Calculated properties

Calculations on VLa₂Te₅ in P2₁/m with r2SCAN+rVV10 yield a largest site-resolved magnetic moment of 2.45 Bohr magnetons, a magnetisation μ0M of 0.00 T and an energy by which FM order is favored over the best competing order of -68 meV per magnetic atom.
With r²SCAN, we obtain for Th₁₆CoNi₁₄CuN₃₂ in I4 (remark: the magnetic order is undecided) a largest site-resolved magnetic moment of 1.37 Bohr magnetons, a magnetisation μ0M of 0.04 T, a magnitude of the spin polarization at the Fermi level of 27 % and an energy by which FM order is favored over the best competing order of 3 meV per magnetic atom.
Calculations on MnNaAsO₄ in Pnma with r2SCAN+U yield a largest site-resolved magnetic moment of 4.22 Bohr magnetons, a magnetisation μ0M of 0.00 T and an energy by which FM order is favored over the best competing order of -13 meV per magnetic atom.
Calculations on Ga₂Fe₆B in P6̄2m with r²SCAN yield a largest site-resolved magnetic moment of 2.70 Bohr magnetons, a magnetisation μ0M of 1.68 T, a magnitude of the spin polarization at the Fermi level of 71 % and an energy by which FM order is favored over the best competing order of 42 meV per magnetic atom.
With r²SCAN, we obtain for WHf₁₆Mg₁₅N₃₂ in Pmm2 a largest site-resolved magnetic moment of 1.01 Bohr magnetons, a magnetisation μ0M of 0.02 T and an energy by which FM order is favored over the best competing order of 70 meV per magnetic atom.
With r²SCAN, we obtain for GaCr₄ in R3̄m a largest site-resolved magnetic moment of 2.50 Bohr magnetons, a magnetisation μ0M of 0.00 T and an energy by which FM order is favored over the best competing order of -289 meV per magnetic atom.
Calculations on Pt₂SrO₄ in P4₂/mmc with r²SCAN yield a largest site-resolved magnetic moment of 0.24 Bohr magnetons, a magnetisation μ0M of 0.00 T, a magnitude of the spin polarization at the Fermi level of 0.00 % and an energy by which FM order is favored over the best competing order of -6 meV per magnetic atom.
With r²SCAN, we obtain for V₁₆FeSi₇O₅₆ in P1̄ (remark: the magnetic order is undecided) a largest site-resolved magnetic moment of 3.03 Bohr magnetons, a magnetisation μ0M of 0.04 T and an energy by which FM order is favored over the best competing order of 0.0 meV per magnetic atom.